First-principles data

| Compound | Symmetry | Case | Method | Remark | Result |
|---|---|---|---|---|---|
| LiMgGa | P4/nmm | - | r2SCAN, for the best-conducting or the mean polarisation | - | Epl of the lowest plasmon mode (best-conducting or average polarization) 12.20 eV |
| HfTa2NbC4 | P2/m | - | r²SCAN | - | DOS at the Fermi level (SOC included) 0.30 per eV per atom; cohesive energy Ec including the spin-orbit interaction 8.03 eV atom⁻¹ |
| O6 Sb1 Sr2 Y1(11-20) surface | R-3, #148 | 11.7 Å thick layer | GGA-PBEsol | - | CBM depth below vacuum 3.3 eV |
| glassy Ge25Sb45Se14Te16 | - | - | r2SCAN+rVV10 | a learned potential made the glass | density ρ 5.66 g cm⁻³ |
| K3 O7 Pu2 | I4/mmm, #139 | - | r²SCAN | - | volume 16 Å3/atom |
| Ca4 N4 Ti1 | P-1, #2 | La-on-Ca substitution (La(Ca)), Wyckoff 2i, at 0.26 0.77 0.52 in direct coordinates | r2SCAN with HSE06 band edges | further charges may be stable | 0–0 transition energy for hole capture starting from charge state 0 2.24 eV; lattice relaxation energy for hole capture by the 0 charge state 0.54 eV; average vibrational quantum for hole capture by a center of charge 0 48 meV; PL band maximum ħω_max for radiative capture of a VBM hole in charge state 0 1.71 eV |
| LaY2Si6 | P6/mmm | - | r²SCAN | - | worst-axis ρ0λ 14.5 ×10⁻¹⁶ Ω m² |
| β-Si3N4 | P63/m | Al on Si's site next to Mg on Si's site | HSE | the host may rearrange around Al_Si–Mg_Si(+1) | binding energy Eb (Fermi energy at the valence band edge, > 0 is attractive) 0.49 eV |
| Sr3Ni4Zn2 | C2/m | - | r²SCAN | - | ε2^inter(3 eV) 8.2; ε2^inter(5 eV) 2.5 |
| Ru4 Sn6 Sr1 | I-42m, #121 | - | r²SCAN | - | 4d-projected electron count per Ru site in the occupied bands 7.6; occupied Ru 4d band center relative to the Fermi level -1.89 eV; 5s-projected electron count per Sn site in the occupied bands 1.4; occupied Sn 5s band center relative to the Fermi level -7.13 eV; 5p-projected electron count per Sn site in the occupied bands 2.5; occupied Sn 5p band center relative to the Fermi level -2.65 eV |
| Er1 La1 S3(100) surface | P21/m, #11 | outermost layer S, subsurface Er (out of ErS), S (out of ErS) and LaS, from the bulk band edges | r²SCAN | 4f levels left out | surface ionisation energy 5.5 eV |
| Ge2 Pd5 Tb2 | P4/mmm, #123 | - | r²SCAN | - | lowest antisite pair formation energy 1.49 eV |